DFT results

formula  symmetry  functional  result
C₃₂H₂₂Br₂O₂  P1̄, no. 2  r2SCAN+D3(BJ)  cell volume 589.2 Å³; number of formula units Z 1; volume per atom 10.16 Å³
Rb₂KTa₂NbO₉  P3m1, no. 156  MACE-MPA-0 (machine-learned potential)  cell volume 206.0 Å³; number of atoms in the cell 15
cubic perovskite TlMnF₃  -  r2SCAN meta-GGA  unit cell volume (Z = 1) 75.70 Å³
Ta₅Ag  P2/m, no. 10  PET-OMat-S (machine-learned potential)  unit cell volume (6 atoms) 108.7 Å³
ordered Cd₀.₇₅Mg₀.₂₅S₀.₅Te₀.₅  Pmm2, no. 25  r2SCAN meta-GGA  unit-cell volume (8 atoms) 235.1 Å³
Zr₂WSe₇  P3̄m1, no. 164  r2SCAN+rVV10  unit cell volume (Z = 1) 250.0 Å³
Co₄Rh₃  I4/mmm, no. 139  r2SCAN meta-GGA  cell volume (14 atoms) 172.8 Å³
Ni₂Cu₃  R3̄m, no. 166  MACE-MPA-0 (machine-learned potential)  volume of the unit cell (hexagonal axes) 172.0 Å³; number of atoms in the cell 15
spinel CdAl₂O₄  -  MACE-MPA-0 (machine-learned potential)  unit cell volume (56 atoms) 604.4 Å³
ZnCdNi₄O₈  F4̄3m, no. 216  DFT-LDA  volume of the unit cell 554.5 Å³; number of formula units Z 4
Ti₃LiAl₂  Cmmm, no. 65  HSE12s  volume of the unit cell 192.7 Å³; number of formula units Z 2
Ba₄La₄AlTi₇O₂₁N₃  P1, no. 1  r2SCAN meta-GGA  conventional cell volume 496.0 Å³; number of atoms in the cell 40; volume per atom 12.40 Å³
Pb3Zr2TiO9  Cm  SevenNet-0 (machine-learned potential)  cell volume V (Z = 2) 433.3 Å³
Cs₂CaCl₂I₂  I4/mmm, no. 139  r2SCAN meta-GGA  unit-cell volume (14 atoms) 576.8 Å³
In₃GaTe₂S₂  P3m1, no. 156  PBE+D3(BJ)  conventional cell volume 235.5 Å³; number of formula units Z 1; volume per atom 29.43 Å³
V₂Cr₂Mo  Amm2, no. 38  GGA-PBEsol  volume of the conventional unit cell (Z = 4) 252.7 Å³